Calculated properties

Fe₂CuKO₄ (space group C2) was studied in r²SCAN, where its density equals 3.64 g/cm^3, its formation energy with respect to competing phases equals 33 meV/atom and its cohesive energy per atom equals 4.67 eV atom⁻¹.

AlB2-type LuB2 (space group P6/mmm) was studied in GGA-PBEsol, where its density equals 9.971 g/cm^3, its average nearest-neighbor distance equals 2.106 Å, its a-axis length equals 3.216 Å, its unit cell dimension c equals 3.655 Å and its average distance from the Lu site to its 12 nearest neighbors equals 2.605 Å. As measured, LuB2 (P6/mmm) has a density of 9.76 g/cm³ (AlB2 type, calculated from lattice constants) and a = 3.246, c = 3.704 Å (hexagonal).

chalcopyrite cadmium silicon phosphide was studied in r²SCAN, where its density equals 3.97 g/cm^3, its formation energy with respect to competing phases equals -114 meV/atom and its cohesive energy per atom equals 3.42 eV atom⁻¹. Measurements on it find a density of 3.97 g/cm³ (chalcopyrite, pycnometric).

Cu₃MnBaGe₃ (space group P4/nmm) was studied in r²SCAN+rVV10, where its density equals 6.84 g/cm^3, its formation energy with respect to competing phases equals 95 meV/atom, its cohesive energy per atom equals 3.99 eV atom⁻¹ and its D(E_F) equals 0.34 per eV per atom.